DFT results

Calculations on HfSi(210) grown on CuBS2(101) with r²SCAN+rVV10 yield a shortest distance across of 2.30 Å and an interface dipole of -0.493 eV. Calculations on MgLaFe2Sb2 [P-3m1] with PBEsol+DMFT yield a largest lasting moment of a d shell in the paramagnet of 1.296 μB, a largest instantaneous moment of a d shell of 2.057 μB and a mass enhancement of the quasiparticles of 2.520. With r2SCAN, we obtain for tetragonal W2YSi2 [I4/mmm, No. 139] a field gradient Vzz (Y) of -6.07 ×10²¹ V/m², a field gradient's asymmetry (Y) of 0.00, a field gradient Vzz (W) of 12.9 ×10²¹ V/m², a field gradient's asymmetry (W) of 0.00, a field gradient Vzz (Si) of 1.28 ×10²¹ V/m² and a field gradient's asymmetry (Si) of 0.00. With r2SCAN, we obtain for monoclinic InSbTe2 [C2/m, No. 12] a shortest distance from Te to its first shell of neighbours of 2.847 Å and a longest distance from Te to its first shell of neighbours of 3.629 Å. With r²SCAN+SOC, we obtain for CoFeSe4 [P21/c] a spin magnetisation of 0.12 T. With HSE06, we obtain for tetragonal CdLiCsTe2 [I-4m2, No. 119] a theoretical band gap of 2.4 eV. Calculations on the Zr3Au–Ga2AsP(001) interface with r2SCAN yield an interface energy of -0.28 J/m². Calculations on orthorhombic Ga3Ag2 [Fdd2, No. 43] with r2SCAN yield a unscreened plasma energy of free electrons of 6.08 eV, a least unscreened plasma energy over polarisations of 5.90 eV, a lowest plasmon of 12.50 eV, a plasmonic quality −ε1/ε2 at 633 nm of 0.90, a sunlight absorbed by an opaque piece of 21 % and a daylight through a 10 nm film of 14 %. Calculations on orthorhombic MnRb2O4 [Pnma, No. 62] with r²SCAN+U yield a mean phonon frequency (Rb) of 80 cm-1, a mean phonon frequency (Mn) of 397 cm-1 and a mean phonon frequency (O) of 392 cm-1. Calculations on VAu4 [C2/m] with PBEsol+SOC yield a magnetic moment of 0.0 μB per atom. Experiment gives VAu4 (I4/m) a saturation moment per atom of 0.2 μB (approximate, one of several experimental values). Calculations on monoclinic Nb2ScO6 [P21, No. 4] with r2SCAN yield a formation energy of -3.2 eV per atom. Calculations on rhombohedral CoAuS2 [R-3m, No. 166] with HSE06 yield a theoretical smallest direct gap of 2.644 eV. Calculations on tetragonal CrGaPtO6 [P42nm, No. 102] with r2SCAN yield a rms displacement along one axis at 298 K (Pt) of 0.045 Å, a rms displacement along one axis at 298 K (Ga) of 0.060 Å, a rms displacement along one axis at 298 K (Cr) of 0.054 Å and a rms displacement along one axis at 298 K (O) of 0.067 Å. Calculations on monoclinic CuPS3 [C2/m, No. 12] with r²SCAN+rVV10 yield a mean Bader charge (Cu) of 0.74 e, a mean Bader charge (P) of 1.33 e and a mean Bader charge (S) of -0.69 e. With r2SCAN, we obtain for tetragonal Mg30CuCaO32 [P4/mmm, No. 123] (at T = 600 K) a frequency below which heat is carried in 100 nm grains (50%) of 136 cm-1 and a frequency below which heat is carried in 100 nm grains (90%) of 369 cm-1. Calculations on tetragonal PdTiSi [P4/nmm, No. 129] with PBEsol yield a density of states within about 0.2 eV of the Fermi level of 0.807 states/eV per atom.